## CoYS3 [Pnma, #62]
r²SCAN results
enthalpy of formation: -1.39 eV per atom